Task: estimate the mBJ result for sillenite bismuth silicon oxide (structure from r2SCAN relaxation).
Answer: calculated E_g (direct) 3.83 eV

Q: What does r2SCAN give for Sc₃PdLi₃O₈ [R3̄m]?
A: The calculated E_g (direct) is 2.16 eV.

Q: What does HSE06 give for In₅LiS₈ [F4̄3m]?
A: The calculated E_g (direct) is 1.68 eV, the calculated band-gap energy (incl. SOC) is 1.64 eV, the mass per unit volume is 4.42 g/cc and the decomposition energy (negative if stable) is -3 meV/atom.

Q: What does HSE06 give for SrPb3Se4 [I4/mmm]?
A: The calculated E_g (direct) is 1.10 eV, the calculated band-gap energy (incl. SOC) is 0.34 eV and the calculated minimum direct band gap with spin-orbit coupling is 0.34 eV.